MnCo (Pm-3m) / PBEsol / lowest principal resistivity ρ_min at 300 K (phonon scattering only): 7.52 μΩ·cm / mean current spin polarization ⟨P⟩ (e-ph scattering only): 1 % / magnitude of the mean spin polarization P of the phonon-limited conductivity: 1 % / largest phonon-limited transport spin polarisation along any direction: 1 %
V8InC4 (C2/m) / r2SCAN / lowest principal resistivity ρ_min at 300 K (phonon scattering only): 62.71 μΩ·cm